First-principles data

When Ag4 K1 Na8 [I4/mmm, tetragonal] is calculated with DFT-r2SCAN, the cell volume (26 atoms) is 711.4 Å³.